Crystal & Symmetry & Theory & Remark & Result \\
\hline
PtZr3 & Cmcm & PBEsol & - & unit cell volume 328.6 Å³; number of atoms in the cell 16 \\
I4Lu2O2Zr & P3m1 & optB86b-vdW & - & unit cell volume 225.5 Å³; number of formula units Z 1 \\
Ba2ScTiO6 & Fm-3m & vdW-DF-cx & doubtful & unit cell volume (40 atoms) 541.6 Å³; volume per atom 13.54 Å³ \\
BGa3In4Sb8 & P3m1 & PBEsol & - & unit cell volume (Z = 1) 479.5 Å³; volume per atom 29.97 Å³ \\
AlAsSSi & P3m1 & r2SCAN+rVV10 & - & unit cell volume (Z = 1) 90.32 Å³ \\
BaSb2O6 & Pbam & N12 & - & unit cell volume (18 atoms) 241.9 Å³; volume per atom 13.44 Å³ \\
BeRh3 & P4/mmm & r2SCAN & - & unit cell volume 48.72 Å³; number of atoms in the cell 4 \\
Sc3Sb2Te & P63/mmc & MACE-MPA-0 (machine-learned potential) & - & unit cell volume 307.9 Å³; number of formula units Z 2 \\